Computed values

V₄Be₂C₅ in #164 | DFT-r2SCAN | logarithmic mean energy of the phonons that couple in r2SCAN 29.3 meV | London penetration depth without defects in r2SCAN 67 nm | coherence length without defects in r2SCAN 89 nm | spread of the superconducting gap over the Fermi surface in r2SCAN 57 % | product of λ and the phonons' mean square energy in r2SCAN 862 meV² | thermodynamic critical field at 0 K 43 mT